Calculated properties

r²SCAN+U run on Ga3V5O12 (space group I212121) finished: unit cell volume = 859.2 Å³, number of atoms in the cell = 80
r²SCANh run on GaInZnSe4 (space group I-4) finished: unit cell volume (14 atoms) = 358.4 Å³, volume per atom = 25.60 Å³
WC run on InGa5As3Sb3 (space group Cm) finished: unit cell volume (Z = 2) = 647.8 Å³
PET-OMAD-S (machine-learned potential) run on MoNaO2 (space group R-3m) finished: unit cell volume (hexagonal axes) = 122.6 Å³, number of atoms in the cell = 12, volume per atom = 10.21 Å³
PBEsol run on GaAlHgNi3 (space group Pmmm) finished: unit cell volume = 154.2 Å³, number of formula units Z = 2
r²SCAN+D4 run on BiTe (space group P-3m1) finished: unit cell volume = 423.5 Å³, number of formula units Z = 6, volume per atom = 35.29 Å³
LDA run on Sc4Sb2AsP (space group P-3m1) finished: unit cell volume = 168.5 Å³, number of atoms in the cell = 8
PET-OMAD-S (machine-learned potential) run on Cu3AsP2Cl2 (space group Fmm2) finished: unit cell volume = 606.7 Å³, number of atoms in the cell = 32
HSE06+D3 run on α-MgH2 (space group P42/mnm) finished: unit cell volume (6 atoms) = 57.54 Å³
PET-OMat-S (machine-learned potential) run on Ag2Sb2SeS5 (space group Cm) finished: unit cell volume = 511.3 Å³, number of atoms in the cell = 20, volume per atom = 25.56 Å³
PBEsol run on RbBrF (space group Fmmm) finished: unit cell volume (24 atoms) = 628.8 Å³, volume per atom = 26.20 Å³
PBEsol run on zinc-blende BiIn finished: unit cell volume = 303.5 Å³, number of atoms in the cell = 8
rev-vdW-DF2 run on filled skutterudite Ru4CeSb12 finished: unit cell volume = 844.1 Å³, number of atoms in the cell = 34, volume per atom = 24.83 Å³
r²SCAN run on GaPdBa (space group Pbcm) finished: unit cell volume = 297.5 Å³, number of atoms in the cell = 12, volume per atom = 24.79 Å³
r²SCAN run on cubic PtBaAs finished: unit cell volume (12 atoms) = 309.4 Å³
HSE06 run on MgSO4 (space group I-4) finished: unit cell volume = 212.5 Å³, number of formula units Z = 2
PET-OMAD-S+D3(BJ) (machine-learned potential) run on InAl2Se3 (space group C2/m) finished: unit cell volume = 585.7 Å³, number of formula units Z = 4
r²SCAN run on Ga3Rh4Ta (space group I4/mmm) finished: unit cell volume (16 atoms) = 227.8 Å³
r²SCAN+rVV10 run on SnEuS2 (space group P21/c) finished: unit cell volume = 396.6 Å³, number of formula units Z = 4
MACE-MPA-0 (machine-learned potential) run on ZnCu2O4 (space group I41/a) finished: unit cell volume (Z = 4) = 286.9 Å³, volume per atom = 10.24 Å³
BLYP run on D1a Ni4W finished: unit cell volume (10 atoms) = 121.9 Å³, volume per atom = 12.19 Å³
Stillinger-Weber (force field) run on Zn2CdS3 (space group R3m) finished: unit cell volume (hexagonal axes) = 384.4 Å³, number of formula units Z = 3
r²SCAN run on Os3Ti2As (space group P-3m1) finished: unit cell volume = 86.52 Å³, number of formula units Z = 1
r²SCAN run on Cu4PdYb (space group F-43m) finished: unit cell volume (Z = 4) = 341.5 Å³
r²SCAN+U+rVV10 run on MnCs3Cl7 (space group P4/mbm) finished: unit cell volume (Z = 2) = 678.7 Å³
r²SCAN run on LiScMn3Si8B48 (space group Pm) finished: unit cell volume (61 atoms) = 562.4 Å³, volume per atom = 9.220 Å³
r²SCAN run on HfAlLaCaO6 (space group P21) finished: unit cell volume = 238.6 Å³, number of atoms in the cell = 20, volume per atom = 11.93 Å³
r²SCAN run on ordered Sn2Se2.5S0.5 (space group C2/m) finished: unit cell volume = 553.4 Å³, number of atoms in the cell = 20, volume per atom = 27.67 Å³
rMS-RPBEl run on SnCdSr (space group P63mc) finished: unit cell volume (6 atoms) = 179.7 Å³
PET-OMAD-S (machine-learned potential) run on SnO2 (space group C2221) finished: unit cell volume (Z = 8) = 535.1 Å³
r²SCAN run on Sr2LiSi3 (space group Fddd) finished: unit cell volume = 2303 Å³, number of atoms in the cell = 96, volume per atom = 23.99 Å³
PBE run on Pt3Mn (space group P4/mmm) (remark: not the ground state) finished: unit cell volume = 60.52 Å³, number of atoms in the cell = 4, volume per atom = 15.13 Å³